Computed values

CsNpBr$_{4}$ (space group Cmcm) by r2SCAN+rVV10 → electron effective mass m$_{n}$* (density of states) 26 m₀, N$_{C}$ (300 K) 3.3e+21 cm^-3, energy separation to the next conduction band of the same spin 0.00 eV, density of states effective mass of holes 21 m₀, effective density of states in the valence band at 300 K 2.4e+21 cm^-3, energy offset ΔE to the next same-spin valence band 0.00 eV
Pb$_{2}$O$_{3}$ (space group R$\bar{3}$), valence-band holes by HSE06 + spin-orbit coupling → thermoelectric power (TEP) at 900 K with doping of 1e+18 per cubic centimetre 761 μV K⁻¹, thermoelectric power (TEP) at 900 K with doping of 1e+19 per cubic centimetre 563 μV K⁻¹, thermoelectric power (TEP) at 900 K with doping of 1e+20 per cubic centimetre 364 μV K⁻¹, thermoelectric power (TEP) at 900 K with doping of 1e+21 per cubic centimetre 166 μV K⁻¹
Sc$_{4}$S$_{3}$O$_{4}$ (space group Amm2) by optB88-vdW (remark: doubtful) → effective mass of electrons 0.41 m₀
Ba$_{4}$Cu$_{3}$SnO$_{9}$ (space group Pm$\bar{3}$n) by r2SCAN meta-GGA → C11 209 GPa, C12 80.0 GPa, C44 55.0 GPa
CdSbP (space group C2), uniaxial strain ε = +0.5% along [100] by DFT-LDA → lowest optical-branch frequency at the BZ center (negative for an imaginary mode) 46.31 cm^-1
HfPdAuIn (space group F$\bar{4}$3m) by r2SCAN meta-GGA → plasma energy ħω_p 5.28 eV, rms band velocity at the Fermi level 7.13 ×10⁵ m/s, resistivity–mean free path product (ρλ) 13.0 ×10⁻¹⁶ Ω m²
TmNiGe (space group Pnma) by r2SCAN meta-GGA → ΔH$_{f}$ -0.87 eV per atom
LuOI (space group P4/nmm) by r2SCAN+rVV10 → elastic shear modulus 26.5 GPa, E-modulus 65.0 GPa, Poisson's coefficient ν 0.23, mass density 7.81 g/cm³, B 29.7 GPa, elastic anisotropy index Aᵁ 4.0
Zr$_{6}$CdAg (space group Pm$\bar{3}$) by r2SCAN+SOC → ΔH$_{f}$ -0.06 eV per atom
rocksalt NaBr (space group Fm$\bar{3}$m) by r2SCAN meta-GGA → cohesion energy 3.01 eV per atom [lab value: cohesive energy = 3.05 eV per atom (from formation heats)]
Ca$_{3}$AlN$_{3}$ (space group P2$_{1}$/c), conduction electrons by r2SCAN + spin-orbit coupling → thermoelectric power (TEP) at 900 K with doping of 1e+18 per cubic centimetre -724 μV K⁻¹, thermoelectric power (TEP) at 900 K with doping of 1e+19 per cubic centimetre -527 μV K⁻¹, thermoelectric power (TEP) at 900 K with doping of 1e+20 per cubic centimetre -336 μV K⁻¹, thermoelectric power (TEP) at 900 K with doping of 1e+21 per cubic centimetre -167 μV K⁻¹
HfTiS$_{4}$ (space group P$\bar{3}$m1), +3.6% equibiaxial strain in (0001) by DFT-LDA → calculated band gap E$_{g}$ 0.15 eV
Sr3CaAu6Sn4 (space group R-3m) by r2SCAN meta-GGA → resistivity × MFP, worst axis 42.4 ×10⁻¹⁶ Ω m²
SiO$_{2}$(110) (I$\bar{4}$2d) grown on HfO$_{2}$(100) (Pca2$_{1}$) by r2SCAN+rVV10 with HSE06 band edges → valence-band edge of SiO$_{2}$ above that of HfO$_{2}$ -1.21 eV, conduction-band edge of SiO$_{2}$ above that of HfO$_{2}$ 0.58 eV
BaSrCuZn (space group R3m) by r2SCAN+rVV10 → overall nucleus-to-nucleus thickness of the 2D sheet 4.08 Å, relaxation strain of the exfoliated layer 0.4 %, interlayer spacing in the crystal 8.18 Å, shortest distance between atoms in adjacent layers 4.73 Å
RhO(OH) (space group Pmn2$_{1}$) by r2SCAN shifted to the HSE06 gap → direct absorption onset at α = 1 μm⁻¹ 3.25 eV, calculated onset energy in excess of the band gap E$_{g}$ 0.45 eV, direct absorption onset at α = 10 μm⁻¹ 3.33 eV, direct absorption coefficient at 589 nm 0.00 per μm, ideal solar cell efficiency for a 0.5 μm thick absorber with direct absorption only 2.2 %